Simulation summary

ZnMnSiO₄ in Cmcm, no. 63 by r2SCAN+U => atomic volume 11.0 Å^3/atom
CuCd₂(AsO₄)₂ in P1̄, no. 2 by r2SCAN+U => mean Bader atomic volume of copper 11.7 Å^3, mean Bader atomic volume of cadmium 15.8 Å^3, mean Bader atomic volume of arsenic 7.5 Å^3, mean Bader atomic volume of oxygen 14.9 Å^3
NaLi3Be2TeS3 in Cm by HSE06 => ΔEf -1.12 eV/atom
Hf₂CO in P4/nmm, no. 129 by PBEsol => lowest Γ-point phonon frequency excluding acoustic modes (imaginary reported as negative) 77.00 cm⁻¹
CaLaSn₂ in Amm2, no. 38 by r2SCAN => electric field gradient Vzz at Ca 0.25 ×10²¹ V/m², asymmetry parameter η of the Ca EFG tensor 0.04, Ca quadrupolar coupling magnitude 0.246 MHz, highest-frequency Ca NQR line 0.053 MHz, electric field gradient Vzz at La -5.09 ×10²¹ V/m², asymmetry parameter η of the La EFG tensor 0.33
Bi1.5In0.5Se3 in R-3m, random alloy by HSE06 => calculated bandgap bowing coefficient b -1.32 eV
Hf₃TiCr₂Si₄ in Amm2, no. 38 by PBEsol => density of states N(E) averaged over approximately EF ± 0.2 eV 0.509 states/eV per atom
Pd2TaIn in P4/mmm by r2SCAN => absorption cross section per unit volume of a small sphere in water from 400 to 700 nm 18 μm²/μm³, absorption cross section per unit volume of a small sphere in water from 700 to 1350 nm 6.3 μm²/μm³
LaAuS₂ in Pbcm, no. 57 by r2SCAN => electron effective mass along the c axis 0.29 m_0, electron effective mass me* along the b direction 0.51 m_0, electron effective mass along the a axis 3.5 m_0
LuCo3 in R-3m by optB88-vdW => lattice constant a 4.901 Å, cell length c 24.018 Å; vs experiment: a = 4.955, c = 24.101 Å (PuNi3 type, X-ray diffraction)
SrPdPt2O6 in Cmmm by r2SCAN => lowest Γ-point phonon frequency excluding acoustic modes (imaginary reported as negative) 109.6 cm⁻¹
Ba₃Co₃Fe₂O₁₂ in Ia3̄d, no. 230 by r2SCAN+U => shear modulus 55 GPa, Young's modulus E 142 GPa
Ca₃Cu₂Si₃ in Cmcm, no. 63 by r2SCAN => absorption cross section per unit volume of a small sphere in water from 400 to 700 nm 21 μm²/μm³, absorption cross section per unit volume of a small sphere in water from 700 to 1350 nm 7.5 μm²/μm³
Ho₃Tl₅ in Cmcm, no. 63 by r2SCAN => colour parameter L* 82, CIE a* 1, CIELAB b* 2, chroma (C*ab) 2
UAu₄Ge₂ in Cmmm, no. 65 by r2SCAN (remark: the magnetic order is undecided) => total magnetic moment per atom 0.00 Bohr magnetons per atom
GaAs(001) contacted by Pt(001), with hydrogen in an interstitial site at the interface, 0.78 x 10^14 cm^-2 by r2SCAN (remark: an idealized interface; this method failed its lab check on Si and Ge) => bulk-to-interface segregation energy ΔE_seg (GaAs bulk reference) -1.86 eV, E_seg (from bulk Pt) -0.61 eV, change in n-type Schottky barrier height (doped − undoped) -0.01 eV